Simulation summary

trigonal Nb2Ta2CN3 [P3m1], lattice parameters set to Nb2Mo2CN3 values by PBEsol+DMFT -> electronic heat capacity coefficient γ 9.552 mJ/(mol K²)